formula  symmetry  case  method  result
rhombohedral La2Rh3As  R-3m, rhombohedral  -  r²SCAN  ⟨V_Bader⟩(La) 19.7 Å³; ⟨V_Bader⟩(Rh) 18.7 Å³; ⟨V_Bader⟩(As) 17.9 Å³
rhombohedral Cs2NaAl3F12  R-3m, rhombohedral  CB electrons  r2SCAN + spin-orbit coupling  900 K Seebeck coefficient when doped to 1e+18 carriers per cubic centimeter -546 μV/K; 900 K Seebeck coefficient when doped to 1e+19 carriers per cubic centimeter -349 μV/K; 900 K Seebeck coefficient when doped to 1e+20 carriers per cubic centimeter -165 μV/K
Ni3Si on BeTe(110)  -  -  r²SCAN  interface energy E_int 1.62 J/m2
triclinic C26H34N8NiO6S2  P-1, triclinic  -  r2SCAN+rVV10 shifted to the HSE06 gap  real part of the refractive index at 589 nm with the electric field 45° off the a axis 1.58; refractive index at 589 nm for light polarized in a second direction, also 45° from a 1.81; refractive index at 30° from [001] at a wavelength of 589 nm 2.27
orthorhombic ZnNiTiO4  Imma, orthorhombic  -  r2SCAN+U  root-mean-square displacement of zinc atoms along a at 298 K 0.078 Å; rms vibrational amplitude of Zn in the b direction at 298 K 0.074 Å; 298 K rms displacement ⟨u_c²⟩^(1/2) of zinc atoms 0.074 Å; root-mean-square displacement of nickel atoms along a at 298 K 0.065 Å; rms vibrational amplitude of Ni in the b direction at 298 K 0.067 Å; 298 K rms displacement ⟨u_c²⟩^(1/2) of nickel atoms 0.069 Å
orthorhombic La3AlO6  Cmc2_1, orthorhombic  -  r2SCAN+U  ΔEf -3.72 eV/atom
tetragonal FeAuZn6  P4/mmm, tetragonal  -  r²SCAN  N(EF) 0.37 per eV per atom
tetragonal PdAuGa4  I4_1/amd, tetragonal  -  r²SCAN  modulus of the gallium nuclear quadrupole coupling e²Qq/h 8.90 MHz; highest pure quadrupole resonance frequency of gallium 5.06 MHz